Calculated properties

With PBE0, we obtain for rhombohedral cesium rubidium tantalum oxide (Cs2RbTaO4) [R-3] a conventional cell volume (hexagonal axes, 144 atoms) of 3734 Å³. Calculations on tetragonal Sr-Zn-Al compound SrZn2Al2 [I4/mmm] with r2SCAN+rVV10 yield a volume of the unit cell (Z = 2) of 201.4 Å³. Calculations on orthorhombic zirconium tin oxide (Zr3SnO8) [Immm] with GGA-PBEsol yield a cell volume of 303.3 Å³ and a number of atoms in the cell of 24. With GGA-PBE, we obtain for cubic mercury scandium oxide (HgSc2O4) [Fd-3m] a cell volume of 766.1 Å³, a number of atoms in the cell of 56 and a volume per atom of 13.68 Å³.